[r2SCAN] hexagonal InAg2Au3 [P-6m2]: mean atomic volume = 18 A^3/atom
[r2SCAN] tetragonal Rh3Zr2Ca (001) [P4/mmm]: electron work function = 2.1 eV
[r2SCAN] orthorhombic CuBa2F6 [Cmce], at 300 K: lattice heat conductivity = 0.98 W m-1 K-1, isotopically pure lattice thermal conductivity = 0.98 W m-1 K-1, lattice thermal conductivity of a polycrystal with 100 nm grains = 0.90 W m-1 K-1, phonon thermal diffusivity = 0.40 mm²/s, volumetric heat capacity at constant volume = 2.46 MJ/(m³ K), anharmonic phonon line width in % of frequency (heat-capacity-weighted average) = 7.8
[r²SCAN+rVV10] chalcopyrite AgAlSe2 [I-42d]: r2SCAN-BTE κ_l ∥ a at room temperature = 0.76 W m-1 K-1, b-axis lattice thermal conductivity at room temperature from the Boltzmann transport equation with r2SCAN = 0.76 W m-1 K-1, lattice thermal conductivity along [001] at room temperature obtained by solving the BTE with r2SCAN force constants = 0.62 W m-1 K-1, MFP below which phonons contribute 50% of κ_lat at room temperature (r²SCAN, BTE) = 4.3 nm, directionally averaged lattice thermal conductivity κ_l at room temperature for a monoisotopic composition (Peierls–Boltzmann equation, r2SCAN) = 0.72 W m-1 K-1, proportion of heat-carrying phonon scattering due to four-phonon interactions in an r2SCAN BTE calculation at room temperature = 36.9 %
[r²SCAN0] tetragonal Sm2La3Ca11O14 [P4/mmm] (remark: 4f levels left out): computed band-gap energy = 0.0 eV
[r²SCAN+rVV10] monoclinic U3AgCs2Se8 [Cm]: average QTAIM atomic volume of Cs = 39.7 Å3, average QTAIM atomic volume of Ag = 21.2 Å3, average QTAIM atomic volume of U = 20.4 Å3, average QTAIM atomic volume of Se = 36.9 Å3
[r²SCAN with spin–orbit coupling] monoclinic C18H12N6O4Zn [C2], electrons (remark: The electrons are so heavy that they may hop rather than move in bands, which the calculation assumes): maximum PF/τ at room temperature = 4.0 ×10¹⁰ W/(m K² s), maximum PF/τ at 600 K = 3.5 ×10¹⁰ W/(m K² s), maximum PF/τ at 900 K = 3.1 ×10¹⁰ W/(m K² s)
[r²SCAN+rVV10] monoclinic C14H12O2Se [C2/c]: rigidity modulus = 5.0 GPa, tensile modulus = 13.3 GPa, negative ratio of transverse to axial strain = 0.34, theoretical density = 1.72 g cm⁻³, bulk modulus B = 13.4 GPa, universal anisotropy index A^U = 2.6